orthorhombic boric oxide (B₂O₃) (Pbcn), temperature: 300; Boltzmann equation in r2SCAN; Tr(κL)/3 (r2SCAN, T = 300 K) 81.9 W m-1 K-1; 300 K lattice thermal conductivity (LTC) in the lowest-κ direction from r2SCAN Boltzmann transport calculations 79.19 W m-1 K-1; κL,max/κL,min at 300 K (r2SCAN, BTE) 1.06; average frequency-normalised phonon linewidth at 300 K (Boltzmann transport, r2SCAN) 0.40 %; off-diagonal share of the lattice thermal conductivity at 300 K from r2SCAN Boltzmann transport 0.71 %; vs lab value: B2O3 (amorphous): thermal conductivity = 0.52 W/(m K) (298 K, hot-wire)